First-principles data

* W(110) [Im-3m]/CuInTe2(110) [I-42d]: r2SCAN+rVV10 (remark: this method failed a lab check: work of separation) work of separation 2.05 J/m²
* rhombohedral Ba6AuIn (space group R-3, no. 148): r²SCAN absolute local spin moment on In including SOC 0.34 μB
* Ti2MoSn (space group P4/mmm): r²SCAN real part of the dielectric function at 633 nm 5.4, imaginary part of the relative permittivity at 633 nm 28
* NaAgF2 (space group C2/m), (100) surface, 13.6 Å film: HSE avg. NN distance r_NN 2.100 Å, film thickness measured between the outermost atomic centers 12.10 Å, minimum nearest-neighbour distance 2.039 Å
* PrB6(111) [Pm-3m]/Ti2O3(0001) [R-3c]: r2SCAN+rVV10 shortest interatomic distance across the interface 2.35 Å
* La4CS3 (space group P2/c): r²SCAN principal EFG component V_zz at the C site -0.11 ×10²¹ V/m², C quadrupolar asymmetry parameter η_Q 0.04
* orthorhombic AgC6F5 (space group Cmcm, no. 63): r2SCAN+rVV10 bulk modulus divided by modulus of rigidity 2.47, longitudinal sound velocity 3.22 km/s, sound velocity v_T (shear mode) 1.65 km/s, mean acoustic wave velocity 1.85 km/s, Debye temperature (Θ_D) 237 K, lower limit of lattice thermal conductivity 0.67 W/m·K
* trigonal Na2CdSe2 (space group P3m1, no. 156): GGA-PBEsol bulk modulus K 29 GPa